First-principles data

Compound; Symmetry; Case; Functional; Calculated bandgap [eV]
Pt2TaSSe5; P3m1; (0001) in-plane biaxial strain of +1.6%, no out-of-plane cell relaxation; HSE12+SOC; 0.00
Cd3ZnS4; I-42m; -; HSE; 2.32